Computed values

Compound	Space group	Case	Functional	Remark	Result
Ni$_{2}$Al$_{9}$	P2$_{1}$/c	neutral point defect V$_{\mathrm{Ni}}$, Al-rich limit, 44-atom supercell	PBEsol	-	formation energy 0.6 eV
Ca$_{4}$GaNbO$_{8}$	P2$_{1}$/c	(10$\bar{1}$) face, NbO$_{2}$ termination above Ca, from the bulk band edges	r2SCAN	-	surface electron affinity 2.5 eV
Rb$_{2}$Tl$_{2}$Se$_{2}$S	C2/m	-	r2SCAN+rVV10 shifted to the HSE06 gap	-	efficiency of an ideal solar cell 0.5 μm thick by direct absorption 12.2 %
TlSc(SO4)2	C2/m	-	HSE06	-	calculated least direct gap 6.46 eV; calculated band gap with spin-orbit coupling 6.33 eV; calculated least direct gap with spin-orbit coupling 6.45 eV
Li$_{7}$CuSi$_{2}$	Pnma	-	r2SCAN	-	bulk modulus 38 GPa
SrLaMg$_{4}$Pt$_{2}$	Amm2	-	r2SCAN	-	elastic constant (C11) 84.3 GPa; elastic constant (C12) 49.3 GPa; elastic constant (C13) 27.9 GPa; elastic constant (C22) 85.7 GPa; elastic constant (C23) 42.5 GPa; elastic constant (C33) 80.5 GPa
CuZn$_{2}$WO$_{6}$	P2$_{1}$/c	-	r2SCAN+U	-	sizes of spin moments (with spin-orbit coupling, Cu) 0.69 μB
cubic Y$_{2}$O$_{3}$	Ia$\bar{3}$	point defect V$_{\mathrm{O}}$	HSE06	shallow levels aren't counted	highest stable charge 2 e; lowest stable charge -1 e